[r²SCAN] Ti3CrO3N3 (R3): conventional cell volume (hexagonal axes) = 306.0 Å³, number of formula units Z = 3
[HSE06] ZnPb3S3Te (Pm): cell volume V (8 atoms) = 260.1 Å³
[PBEsol] In2CuAsTe2 (F222) (remark: doubtful: it relaxed to a cell whose proportions differ from the given one's by over 8%): cell volume = 700.7 Å³, number of formula units Z = 4
[PBEsol] AgTaWMo (Cmm2): cell volume = 129.9 Å³, number of formula units Z = 2